Pb₂TlCl₆ (P4₂/mnm) by r2SCAN+rVV10 -> hull distance 126 meV/atom, cohesive energy 3.03 eV per atom, electronic DOS g(E_F) 0.23 per eV per atom, band-structure Sommerfeld coefficient γ_band 4.95 mJ/(mol K²), ρ_calc 4.78 g/cm^3, energy of formation including the spin-orbit interaction -1.116 eV per atom
Zn₃RhLa₂Ge₄ (P4̄m2) by DFT (r2SCAN) -> hull distance 68 meV/atom, cohesive energy 3.92 eV per atom, electronic DOS g(E_F) 0.45 per eV per atom, band-structure Sommerfeld coefficient γ_band 10.5 mJ/(mol K²), ρ_calc 7.43 g/cm^3
Mg3InGa12 (P4/mmm) by DFT (r2SCAN) -> hull distance 98 meV/atom, cohesive energy 2.59 eV per atom, electronic DOS g(E_F) 0.33 per eV per atom, band-structure Sommerfeld coefficient γ_band 12.5 mJ/(mol K²), ρ_calc 5.78 g/cm^3
Pu2H3Se (P63/mmc) by DFT (r2SCAN) -> hull distance 0.0 meV/atom, cohesive energy 3.72 eV per atom, electronic DOS g(E_F) 0.71 per eV per atom, band-structure Sommerfeld coefficient γ_band 10.02 mJ/(mol K²), ρ_calc 10.52 g/cm^3, energy of formation including the spin-orbit interaction -1.022 eV per atom